1. GdNi3 (R-3m): r2SCAN formation energy -0.32 eV/atom
2. As6Cd6RaSr2 (P-31m): r2SCAN formation energy -0.76 eV/atom